Within DFT-r2SCAN, tetragonal Au4Nb (I4/m, no. 87) is found to have a softest optical mode frequency at q = 0 (negative if unstable) of 76.98 cm^-1. tetragonal GeTiV (P4/nmm, no. 129) was studied in SevenNet-0 (machine-learned potential), where its softest optical mode frequency at q = 0 (negative if unstable) equals 104.5 cm^-1.